Computed values

monoclinic C₃H₅N₃O₄ [Cc] by rVV10 → lowest optical phonon at the zone centre (negative if imaginary) 55.47 cm⁻¹
tetragonal Cs₂KRbTe₂ [P4̄m2] by MACE-MPA-0 (machine-learned potential) → lowest optical phonon at the zone centre (negative if imaginary) 26.62 cm⁻¹
SnGe3Si2N8 [R3m] by r²SCAN → lowest optical phonon at the zone centre (negative if imaginary) 148.2 cm⁻¹, mean lattice thermal conductivity at 300 K 21.50 W/(m K), lattice thermal conductivity across the c axis at 300 K 21.17 W/(m K), lattice thermal conductivity along the c axis at 300 K 22.16 W/(m K), mean lattice thermal conductivity at 300 K with a single isotope of each element 22.33 W/(m K)
ScIn2YN4 [R3m] by MACE-MPA-0 (machine-learned potential) → lowest optical phonon at the zone centre (negative if imaginary) 81.21 cm⁻¹
monoclinic Pb₂ZnO₂Cl₂ [C2/m] by LDA → lowest optical phonon at the zone centre (negative if imaginary) 62.79 cm⁻¹
Ta4NbN5 [P-6m2] by GGA-PBEsol → lowest optical phonon at the zone centre (negative if imaginary) 89.26 cm⁻¹
trigonal Hf₃NbBi₂P₂ [P3m1] by GGA-PBEsol → lowest optical phonon at the zone centre (negative if imaginary) 71.95 cm⁻¹
tetragonal Sc₂TaNbGe₂ [P4̄m2] by GGA-PBEsol → lowest optical phonon at the zone centre (negative if imaginary) 123.8 cm⁻¹
tetragonal Cs₂SeI₄ [I4/mmm], -3% biaxial strain in the (001) plane by GGA-PBEsol → lowest optical phonon at the zone centre (negative if imaginary) 11.85 cm⁻¹, mean electronic relative permittivity 4.438, long-wavelength refractive index (mean over directions) 2.107
monoclinic RuAsSe [P2₁/c] by GGA-PBEsol → lowest optical phonon at the zone centre (negative if imaginary) 115.0 cm⁻¹
tetragonal RbKAu₄P₂ [I4̄] by GGA-PBEsol → lowest optical phonon at the zone centre (negative if imaginary) 10.49 cm⁻¹
rhombohedral ZnPbF₆ [R3̄], +3% uniaxial strain along [1-100], other dimensions held by HSE → lowest optical phonon at the zone centre (negative if imaginary) 77.21 cm⁻¹
awaruite (Ni₃Fe), +2.4% biaxial strain in the (001) plane by MACE-MPA-0 (machine-learned potential) → lowest optical phonon at the zone centre (negative if imaginary) 170.6 cm⁻¹
cubic Nb₃Sn, -2% uniaxial strain along [111] by MACE-MPA-0 (machine-learned potential) → lowest optical phonon at the zone centre (negative if imaginary) 75.82 cm⁻¹
L12 Pt₃In by HSE → lowest optical phonon at the zone centre (negative if imaginary) 105.0 cm⁻¹
hexagonal ZrMo₂C [P6₃/mmc] by PET-OMat-S (machine-learned potential) → lowest optical phonon at the zone centre (negative if imaginary) 21.78 cm⁻¹
cubic MgHfIrAl [F4̄3m] by GGA-PBEsol → lowest optical phonon at the zone centre (negative if imaginary) 139.2 cm⁻¹, mean electronic relative permittivity 18.03, long-wavelength refractive index (mean over directions) 4.246, birefringence (extraordinary less ordinary index) 0.000
rhombohedral AuSbSe₂ [R3̄m] by PET-OMat-S (machine-learned potential) → lowest optical phonon at the zone centre (negative if imaginary) 62.44 cm⁻¹
rhombohedral Ga₂AlB₂Sb₅ [R3m] by r²SCAN → lowest optical phonon at the zone centre (negative if imaginary) 38.57 cm⁻¹
Ga4AlP3As2 [R3m], +3% biaxial strain in the (10-10) plane, other dimensions held by GGA-PBEsol → lowest optical phonon at the zone centre (negative if imaginary) 46.87 cm⁻¹
tetragonal AlSc₄Zr [P4/mmm] by MACE-MPA-0 (machine-learned potential) → lowest optical phonon at the zone centre (negative if imaginary) 78.21 cm⁻¹
Pb4CGe3 [P-4m2] by MACE-MPA-0 (machine-learned potential) → lowest optical phonon at the zone centre (negative if imaginary) 32.22 cm⁻¹
trigonal Ca₂CN₂F₂ [P3̄m1] by PET-MAD-S 1.6 (machine-learned potential) → lowest optical phonon at the zone centre (negative if imaginary) 104.7 cm⁻¹
trigonal YAgS₂ [P3̄m1] by r²SCAN → lowest optical phonon at the zone centre (negative if imaginary) 16.99 cm⁻¹, mean electronic relative permittivity 7.369, long-wavelength refractive index (mean over directions) 2.715